(C6H8N4)I2 (C2/m); r2SCAN+rVV10; field gradient Vzz (N) 7.12 ×10²¹ V/m²; field gradient's asymmetry (N) 0.83; quadrupole coupling size (N) 3.52 MHz; highest NQR line (N) 3.37 MHz; field gradient Vzz (I) 4.10 ×10²¹ V/m²; field gradient's asymmetry (I) 0.28
SbSc6Se4 (Cmcm); r2SCAN; field gradient Vzz (Sb) -8.44 ×10²¹ V/m²; field gradient's asymmetry (Sb) 0.89; quadrupole coupling size (Sb) 111 MHz; highest NQR line (Sb) 29.8 MHz
Mg30NiO32Sr (P4/mmm); r2SCAN+U; field gradient Vzz (Sr) -0.036 ×10²¹ V/m²; field gradient's asymmetry (Sr) 0.00; quadrupole coupling size (Sr) 0.268 MHz; highest NQR line (Sr) 0.045 MHz; field gradient Vzz (Ni) 1.67 ×10²¹ V/m²; field gradient's asymmetry (Ni) 0.00
Pb4Zr2Sb2O13 (Imm2); r2SCAN; field gradient Vzz (Zr) -5.15 ×10²¹ V/m²; field gradient's asymmetry (Zr) 0.84; quadrupole coupling size (Zr) 21.9 MHz; highest NQR line (Zr) 5.95 MHz; field gradient Vzz (Sb) 7.84 ×10²¹ V/m²; field gradient's asymmetry (Sb) 0.16
La3SSe2 (Immm); r2SCAN+rVV10; field gradient Vzz (Se) -0.93 ×10²¹ V/m²; field gradient's asymmetry (Se) 0.35; field gradient Vzz (S) 1.06 ×10²¹ V/m²; field gradient's asymmetry (S) 0.13; quadrupole coupling size (S) 1.78 MHz; highest NQR line (S) 0.891 MHz
MgNNi3 (Pm-3m); r2SCAN; field gradient Vzz (Mg) 0.00 ×10²¹ V/m²; field gradient Vzz (Ni) 3.78 ×10²¹ V/m²; field gradient's asymmetry (Ni) 0.00; quadrupole coupling size (Ni) 14.8 MHz; highest NQR line (Ni) 7.40 MHz; field gradient Vzz (N) 0.00 ×10²¹ V/m²
F5RaRh (Immm); r2SCAN; field gradient Vzz (Ra) -11.5 ×10²¹ V/m²; field gradient's asymmetry (Ra) 0.88; field gradient Vzz (Rh) 16.3 ×10²¹ V/m²; field gradient's asymmetry (Rh) 0.81
barium manganese fluoride (BaMnF4) (I4_1/amd); r2SCAN+U; field gradient Vzz (Ba) 0.92 ×10²¹ V/m²; field gradient's asymmetry (Ba) 0.00; quadrupole coupling size (Ba) 5.25 MHz; highest NQR line (Ba) 2.63 MHz; field gradient Vzz (Mn) -5.87 ×10²¹ V/m²; field gradient's asymmetry (Mn) 0.00
GaSbSr (Pnma); r2SCAN+rVV10; field gradient Vzz (Sr) 3.83 ×10²¹ V/m²; field gradient's asymmetry (Sr) 0.24; quadrupole coupling size (Sr) 28.3 MHz; highest NQR line (Sr) 4.69 MHz; field gradient Vzz (Ga) 5.58 ×10²¹ V/m²; field gradient's asymmetry (Ga) 0.58
CsI3Li2 (P-4m2); r2SCAN+rVV10; field gradient Vzz (Cs) -1.98 ×10²¹ V/m²; field gradient's asymmetry (Cs) 0.00; quadrupole coupling size (Cs) 0.164 MHz; highest NQR line (Cs) 0.035 MHz; field gradient Vzz (Li) 0.012 ×10²¹ V/m²; field gradient's asymmetry (Li) 0.92
Rb2CrCl2F4 (I4/mmm); r2SCAN+U; field gradient Vzz (Rb) 4.40 ×10²¹ V/m²; field gradient's asymmetry (Rb) 0.00; quadrupole coupling size (Rb) 14.2 MHz; highest NQR line (Rb) 7.10 MHz; field gradient Vzz (Cr) -6.32 ×10²¹ V/m²; field gradient's asymmetry (Cr) 0.00
Mn2NiSn3 (Cmmm); r2SCAN; field gradient Vzz (Mn) -4.46 ×10²¹ V/m²; field gradient's asymmetry (Mn) 0.90; quadrupole coupling size (Mn) 35.6 MHz; highest NQR line (Mn) 9.57 MHz; field gradient Vzz (Ni) 3.24 ×10²¹ V/m²; field gradient's asymmetry (Ni) 0.50
LaMn4O12Sr3 (Im-3m); r2SCAN+U; field gradient Vzz (Sr) -1.62 ×10²¹ V/m²; field gradient's asymmetry (Sr) 0.00; quadrupole coupling size (Sr) 12.0 MHz; highest NQR line (Sr) 2.00 MHz; field gradient Vzz (La) -0.45 ×10²¹ V/m²; field gradient's asymmetry (La) 0.00
LaS4Y3 (Cmmm); r2SCAN; field gradient Vzz (La) 1.27 ×10²¹ V/m²; field gradient's asymmetry (La) 1; quadrupole coupling size (La) 6.35 MHz; highest NQR line (La) 1.21 MHz
Ni8Si (I4/mmm); r2SCAN; field gradient Vzz (Si) 0.05 ×10²¹ V/m²; field gradient's asymmetry (Si) 0.00
Fe2Ni (Pnma); r2SCAN; field gradient Vzz (Ni) 0.83 ×10²¹ V/m²; field gradient's asymmetry (Ni) 0.73; quadrupole coupling size (Ni) 3.24 MHz; highest NQR line (Ni) 1.76 MHz